{"formula": "SnGeO4", "sg": "P2/c, No. 13", "xc": "r2SCAN+rVV10", "unit cell volume [Å³]": 124.3, "number of formula units Z": 2}
{"formula": "In4SbP3", "sg": "Cm", "xc": "SevenNet-0 (machine-learned potential)", "unit cell volume [Å³]": 460.7, "number of formula units Z": 2}
{"formula": "CsFePdF6", "sg": "P312, No. 149", "xc": "r2SCAN+U", "unit cell volume [Å³]": 173.2, "number of formula units Z": 1, "volume per atom [Å³]": 19.25}
{"formula": "Ag3AsSe3", "sg": "R3c, No. 161", "xc": "MACE-MPA-0 (machine-learned potential)", "unit cell volume (hexagonal axes, 42 atoms) [Å³]": 1063}
{"formula": "ordered Mg0.5Zn0.5BeSe2", "sg": "P-42m, No. 111", "xc": "DFT (PBEsol)", "unit cell volume [Å³]": 162.7, "number of atoms in the cell": 8}
{"formula": "Cs2U3Si2O13", "sg": "R-3m, No. 166", "xc": "r2SCAN meta-GGA", "unit cell volume (hexagonal axes, Z = 3) [Å³]": 1031}
{"formula": "MgTiNi2", "sg": "Fm-3m", "xc": "EAM (force field)", "unit cell volume [Å³]": 249.8, "number of atoms in the cell": 16}
{"formula": "Ni3Se5O", "sg": "R3, No. 146", "xc": "rVV10", "unit cell volume (hexagonal axes) [Å³]": 475.5, "number of atoms in the cell": 27}
{"formula": "TiTa4", "sg": "R-3m", "xc": "HISS", "unit cell volume (hexagonal axes) [Å³]": 268.6, "number of formula units Z": 3}
{"formula": "Fr2NbF6", "sg": "C2/m, No. 12", "xc": "r2SCAN meta-GGA", "unit cell volume (Z = 2) [Å³]": 367.0, "volume per atom [Å³]": 20.39}
{"formula": "PtCo2Rh3Al6", "sg": "Cmmm, No. 65", "xc": "PET-OMat-S (machine-learned potential)", "unit cell volume (Z = 2) [Å³]": 314.9}
{"formula": "LaAsO3", "sg": "Pnma, No. 62", "xc": "DFT (PBE)", "unit cell volume (20 atoms) [Å³]": 302.2}